Computed values

TaMnNi2 in I-4m2, No. 119, transition: Curie | PBE force theorem, mean field | Curie point from molecular-field theory with force-theorem exchange constants: 755 K
rhombohedral Y2Co17, transition: Curie | PBE force theorem, mean field | Curie point from molecular-field theory with force-theorem exchange constants: 1509 K
Co9H in Immm, transition: Curie | PBE force theorem, mean field | Curie point from molecular-field theory with force-theorem exchange constants: 1511 K